{"formula": "Pr3Sn", "sg": "Pm-3m", "xc": "RPA on RPBE's orbitals, for r²SCAN's lowest face", "E_surf (RPA) [J m⁻²]": 1.25}